Computed values

At the r2SCAN level, X2-LSO [C2/c, no. 15] shows a percent change in lattice parameter a per 1% change in volume of 0.14, a percent change in lattice parameter b per 1% change in volume of 0.38 and a per cent change in c-axis length for a unit-cell volume change of 1 per cent of 0.42.

At the r²SCAN+rVV10 level, LuCsS₂ [R-3m, no. 166] shows a percent change in lattice parameter a per 1% change in volume of 0.36 and a per cent change in c-axis length for a unit-cell volume change of 1 per cent of 0.29.

According to r2SCAN, Y5Si3 [P63/mcm] has a percent change in lattice parameter a per 1% change in volume of 0.27 and a per cent change in c-axis length for a unit-cell volume change of 1 per cent of 0.46.

According to r2SCAN, ditellurium pentoxide (Te₂O₅) [P2₁, no. 4] has a percent change in lattice parameter a per 1% change in volume of 0.15, a percent change in lattice parameter b per 1% change in volume of 0.25 and a per cent change in c-axis length for a unit-cell volume change of 1 per cent of 0.44.

According to r2SCAN, Nb₄BaO₁₁ [P6₃22, no. 182] has a percent change in lattice parameter a per 1% change in volume of 0.41 and a per cent change in c-axis length for a unit-cell volume change of 1 per cent of 0.19.